crystal, space group, system, theory, result
Ca₂LaMg, "I4/mmm, #139", -, r2SCAN, first-neighbor distance r(Ca–Mg) 3.42 angstrom; first-neighbor distance r(La–Mg) 3.42 angstrom; first-neighbor distance r(Ca–La) 3.81 angstrom
Pd2GeO6, Pnnm, -, r2SCAN, mean atomic volume 10.4 Å³/atom
Ga₃Pt₄TiY₂, "P4̄m2, #115", -, r2SCAN, principal component of the electric field gradient at the yttrium site 3.86 ×10²¹ V/m²; quadrupole asymmetry parameter for yttrium 0.62; principal component of the electric field gradient at the titanium site 0.31 ×10²¹ V/m²; quadrupole asymmetry parameter for titanium 0.00; absolute value of eQV_zz/h at the titanium nucleus 1.86 MHz; position of the highest-frequency peak in the titanium NQR spectrum 0.398 MHz
CsO₂Sm, "P6₃/mmc, #194", T = 300 K, r2SCAN, median mean free path (MFP) of heat-conducting phonons 19 nm; median v_g (heat carriers) 2.4 km s⁻¹; median lifetime of heat-carrying phonons 8.6 ps